Calculated properties

NbAg (Pm-3m) by DFT-PBEsol => cell volume (Z = 1) 34.79 Å³
TlOCl (Pmmn) by HSE06+D3(BJ) => cell volume (6 atoms) 121.7 Å³
monoclinic Ge<sub>2</sub>ScY (Pm, #6) by AM05 => cell volume 81.86 Å³, number of atoms in the cell 4, volume per atom 20.47 Å³
rhombohedral Na<sub>2</sub>S<sub>4</sub>W<sub>3</sub> (R-3, #148) by DFT-r2SCAN => cell volume (hexagonal axes, Z = 6) 1002 Å³
tetragonal La<sub>5</sub>Mg<sub>4</sub>Y<sub>3</sub> (I4/mmm, #139) by DFT-HSE06 => cell volume (24 atoms) 773.6 Å³, volume per atom 32.24 Å³
trigonal Ag<sub>2</sub>Se (P-3m1, #164) by HSE03 => cell volume (3 atoms) 63.22 Å³
Fe2Te3S (Pm) by SevenNet-l3i5 (machine-learned potential) => cell volume 117.6 Å³, number of atoms in the cell 6
monoclinic Br<sub>3</sub>CrK (C2/c, #15) by DFT-r2SCAN => cell volume 610.8 Å³, number of atoms in the cell 20, volume per atom 30.54 Å³
tetragonal ClLuO<sub>4</sub>Sb<sub>2</sub> (P4/mmm, #123) by DFT-r2SCAN => cell volume 122.5 Å³, number of atoms in the cell 8, volume per atom 15.31 Å³
rhombohedral Ir<sub>3</sub>PtRh<sub>4</sub> (R-3m, #166) by DFT-HSE06 => cell volume (hexagonal axes) 332.6 Å³, number of formula units Z 3, volume per atom 13.86 Å³
orthorhombic MnRu<sub>5</sub>Sc<sub>6</sub> (Immm, #71) by DFT-r2SCAN => cell volume (24 atoms) 399.8 Å³
tetragonal Be<sub>2</sub>CdHgSe<sub>4</sub> (I-4, #82) by DFT-r2SCAN => cell volume 356.2 Å³, number of formula units Z 2, volume per atom 22.26 Å³
orthorhombic AuPaRbSe<sub>3</sub> (Cmcm, #63) by r²SCAN+rVV10 => cell volume 681.8 Å³, number of formula units Z 4
cubic NNb (Fm-3m, #225) by DFT-r2SCAN => cell volume 88.07 Å³, number of atoms in the cell 8
rhombohedral Ba<sub>2</sub>BiO<sub>6</sub>Sb (R-3, #148) by DFT-r2SCAN => cell volume (hexagonal axes, 30 atoms) 471.9 Å³, volume per atom 15.73 Å³
chalcopyrite BeN<sub>2</sub>Si (I-42d, #122) by PET-MAD-S 1.6 (machine-learned potential) => cell volume (16 atoms) 132.6 Å³